| crystal | space group | method | ΔE$_{f}$ [eV per atom] |
|---|---|---|---|
| Cs$_{2}$U(BO$_{3}$)$_{2}$ | R$\bar{3}$m | r2SCAN+U | -2.81 |
| Mn4Ga3Ge | P4/mmm | DFT-r2SCAN | -0.19 |
| Gd$_{3}$BiO$_{4}$Cl$_{4}$ | Amm2 | DFT-r2SCAN | -2.89 |
| NaAcBe$_{2}$H$_{8}$ | P$\bar{3}$ | DFT-r2SCAN | -0.38 |
| MgPtCuIn | F$\bar{4}$3m | PET-OMAD-S (machine-learned potential) | -0.40 |
| Ca$_{3}$PtGe$_{3}$ | C2/m | DFT-r2SCAN | -0.87 |
| BiO(NO3) | Aem2 | DFT-r2SCAN | -0.71 |
| Bi$_{2}$NiS$_{5}$ | P$\bar{1}$ | r2SCAN+rVV10 | -0.37 |